First-principles data

Calculations on trigonal InGa₂TeSe₂ (#156) ((0001) in-plane biaxial strain of +3.6%) with MACE-MPA-0+D3(BJ) (machine-learned potential) yield a lowest zone-centre optic mode frequency (negative when imaginary) of 16.81 cm^-1.